tetragonal tetrapalladium sulfide (P-42₁c), under uniaxial strain of -1% in the [110] direction / SevenNet-l3i5 (machine-learned potential) / frequency of the lowest Γ-point optical mode (negative values denote imaginary frequencies) 44.44 cm-1
tetragonal MgPtAl₅ (P4/mmm) / r2SCAN / cell parameter a 4.227 Å / c 6.756 Å / mass density 4.874 g/cm³ / average nearest-neighbor distance 2.642 Å